{"formula": "CaAuZn2Ge", "sg": "I4mm", "xc": "WC", "unit-cell volume (Z = 2) [Å³]": 190.5}
{"formula": "Pd3Cd2", "sg": "I4/mmm", "xc": "PET-OMat-S (machine-learned potential)", "cell volume V [Å³]": 170.9, "number of formula units Z": 2}
{"formula": "Zr3Mo", "sg": "P4/nmm", "xc": "MACE-MPA-0 (machine-learned potential)", "unit cell volume [Å³]": 168.8, "number of atoms in the cell": 8}
{"formula": "KVN2", "sg": "I41/amd", "xc": "MACE-MPA-0 (machine-learned potential)", "volume of the conventional unit cell (16 atoms) [Å³]": 282.5}
{"formula": "Cu3Ir3S8", "sg": "R-3m", "xc": "r2SCAN meta-GGA", "cell volume (hexagonal axes, 42 atoms) [Å³]": 712.7}
{"formula": "Sc3Cu2Cd", "sg": "P4/mmm", "xc": "r2SCAN meta-GGA", "unit cell volume (Z = 1) [Å³]": 111.3}
{"formula": "TiCo6Si6", "sg": "P6/mmm", "xc": "MACE-MPA-0 (machine-learned potential)", "conventional cell volume (13 atoms) [Å³]": 154.4, "volume per atom [Å³]": 11.87}
{"formula": "BaBiO2I", "sg": "I4mm", "xc": "SevenNet-0 (machine-learned potential)", "cell volume (10 atoms) [Å³]": 256.4}
{"formula": "Zr2WMo3N6", "sg": "P312", "xc": "PET-OMat-S (machine-learned potential)", "unit-cell volume [Å³]": 129.6, "number of formula units Z": 1}
{"formula": "antifluorite dirubidium oxide", "xc": "r²SCAN+rVV10", "cell volume [Å³]": 301.0, "number of formula units Z": 4}
{"formula": "W2MoO9", "sg": "Cmmm", "xc": "PET-OMat-S (machine-learned potential)", "volume of the conventional unit cell [Å³]": 371.9, "number of formula units Z": 2}
{"formula": "CaAgAs", "sg": "P63mc", "xc": "r2SCAN meta-GGA", "cell volume V (Z = 2) [Å³]": 132.7}
{"formula": "TaNb2Rh3", "sg": "P4/mmm", "xc": "DFT (PBEsol)", "cell volume V (6 atoms) [Å³]": 92.08, "volume per atom [Å³]": 15.35}
{"formula": "Mg4NiCu", "sg": "P4/mcc", "xc": "DFT (PBEsol)", "cell volume [Å³]": 206.7, "number of formula units Z": 2}
{"formula": "KNa4I5", "sg": "Immm", "xc": "r2SCAN meta-GGA", "cell volume [Å³]": 719.4, "number of atoms in the cell": 20, "volume per atom [Å³]": 35.97}
{"formula": "Ta2CrMn3", "sg": "R-3m", "xc": "SevenNet-0 (machine-learned potential)", "volume of the unit cell (hexagonal axes, 18 atoms) [Å³]": 242.4}
{"formula": "TlLaSe2", "sg": "R-3m", "xc": "r²SCAN+rVV10", "unit-cell volume (hexagonal axes, Z = 3) [Å³]": 380.3}
{"formula": "Chevrel-phase Mo6TlS8", "xc": "GFN1-xTB (tight binding)", "unit-cell volume (hexagonal axes, Z = 3) [Å³]": 915.5}
{"formula": "CaBeC", "sg": "Pnma", "xc": "r2SCAN meta-GGA", "unit cell volume (12 atoms) [Å³]": 166.0}
{"formula": "zinc-blende gallium(III) arsenide", "sg": "F-43m", "xc": "DFT-LDA", "unit-cell volume (8 atoms) [Å³]": 176.4, "volume per atom [Å³]": 22.05}
{"formula": "Tl3SbSe3", "sg": "R3m", "xc": "r2SCAN meta-GGA", "unit cell volume (hexagonal axes, 21 atoms) [Å³]": 665.3, "volume per atom [Å³]": 31.68}
{"formula": "InGaO3", "sg": "R-3", "xc": "DFT (PBE)", "unit-cell volume (hexagonal axes) [Å³]": 346.2, "number of formula units Z": 6, "volume per atom [Å³]": 11.54}
{"formula": "Nb5B2P", "sg": "P4/mbm", "xc": "r2SCAN meta-GGA", "unit cell volume (16 atoms) [Å³]": 229.6}
{"formula": "Cu3Co2Ni", "sg": "P4/mmm", "xc": "SevenNet-l3i5 (machine-learned potential)", "cell volume V (6 atoms) [Å³]": 68.36}